First-principles data

Task: estimate the TASK result for LiAgAl2Sn2Se8 (space group Imm2) (+1.5% uniaxial strain along [001]).
Answer: median energy of optical excitations 5.832 eV

Q: What does PBEsol+D3 give for orthorhombic AlBiSe (space group #62)?
A: The median energy of optical excitations is 3.350 eV.

Task: estimate the r²SCAN result for LaAlSe2 (space group Cm) (at 1.5 GPa).
Answer: median energy of optical excitations 3.244 eV